Computed values

Q: What does r2SCAN+rVV10 give for triclinic C16H19NO [P-1]?
A: The hole eff. mass (17° from [110]) is 17 m0 and the hole eff. mass (17° from [1−10]) is 27 m0.

Task: estimate the HSE06 + SOC result for conduction electrons in monoclinic InP3O9 [Cc].
Answer: maximum PF/τ at room temperature 3.1 ×10¹⁰ W/(m K² s), maximum PF/τ at 600 K 8.6 ×10¹⁰ W/(m K² s) and maximum PF/τ at 900 K 15 ×10¹⁰ W/(m K² s)

Q: What does r2SCAN with HSE06 band edges give for the point defect V_Si in monoclinic CaTiSiO5 [C2/c] (remark: further charges may be stable)?
A: The 0–0 transition energy for hole capture starting from charge state -3 is 2.36 eV and the classical barrier for nonradiative hole capture in charge state -3 is 0.02 eV.

Q: What does optB86b-vdW give for rhombohedral Sn2Te3 [R-3m]?
A: The average volume per atom is 32 Å³/atom.